Within r2SCAN, orthorhombic Y6Zn5Al (space group No. 65) is found to have a minimum yttrium–zinc bond distance d_min of 3.06 angstrom and a minimum yttrium–aluminum bond distance d_min of 3.11 angstrom.
Al substituting for Ge (site 1 of 3) in La2Ni3MnGe4 (space group P-4m2) (1 in 16) was studied in r2SCAN+rVV10, where its density of states within about 0.4 eV of the Fermi energy equals 0.530 states/eV per atom, its degree of spin polarisation around EF equals 2.74 %, its total magnetic moment per cell equals 14.62 μB and its largest atomic spin magnetic moment equals 3.784 μB.
tetragonal Fr2CrF5 (space group No. 123) was studied in r2SCAN+U, where its effective hole mass parallel to the ab plane equals 14 m_e and its effective hole mass along the crystallographic c axis equals 21 m_e.
Within PBEsol, Sb substituting for Sn in SnGe9Si2 (space group P-4m2) (1 in 4) is found to have a theoretical HOMO-LUMO gap of 0.000 eV.